Computed values

Within PBEsol, hexagonal NbMoNi₆ [P-6m2, hexagonal] is found to have a volume of the unit cell (Z = 1) of 93.27 Å³.
Within r²SCAN, trigonal Li₂C₁₂ICl [P3, trigonal] is found to have a volume of the unit cell of 222.6 Å³, a number of formula units Z of 1 and a volume per atom of 13.91 Å³.
η2-AlCu was studied in LDA, where its volume of the unit cell equals 265.3 Å³, its number of atoms in the cell equals 20 and its volume per atom equals 13.26 Å³.
tetragonal lithium tetrahydridoborate [I-4, tetragonal] was studied in r²SCAN, where its volume of the unit cell equals 100.9 Å³, its number of atoms in the cell equals 12 and its volume per atom equals 8.410 Å³.
Within LDA, tetragonal Ti₃Fe₂Cu [P4/mmm, tetragonal] is found to have a volume of the unit cell (Z = 1) of 75.22 Å³ and a volume per atom of 12.54 Å³.
Within r2SCAN+rVV10, cubic ordered InAs₀.₁₂₅P₀.₈₇₅ [F-43m, cubic] is found to have a volume of the unit cell of 1651 Å³ and a number of atoms in the cell of 64.
monoclinic Rb₄PdPtC₄ [C2/m, monoclinic] was studied in PBE, where its volume of the unit cell equals 549.8 Å³, its number of atoms in the cell equals 20 and its volume per atom equals 27.49 Å³.
Al3BC3 [P63/mmc] was studied in HSE06, where its volume of the unit cell (Z = 2) equals 158.8 Å³.